Computed values

Compound  Space group  Theory  Result
orthorhombic Al2AsB2Sb3  Fmm2  PET-OMat-S (machine-learned potential)  shear modulus (Hill average) 40.20 GPa; Young's modulus (Hill average) 101.3 GPa; Poisson's ratio (Hill average) 0.261; Vickers hardness (empirical estimate) 6.070 GPa; longitudinal speed of sound in a polycrystal 5.122 km/s; transverse speed of sound in a polycrystal 2.914 km/s
orthorhombic AuMgRbTe2  Cmme  PET-MAD-S 1.6 (machine-learned potential)  shear modulus (Hill average) 5.98 GPa; Young's modulus (Hill average) 16.18 GPa; Poisson's ratio (Hill average) 0.352; longitudinal speed of sound in a polycrystal 2.186 km/s; transverse speed of sound in a polycrystal 1.045 km/s; elastic Debye temperature 108.0 K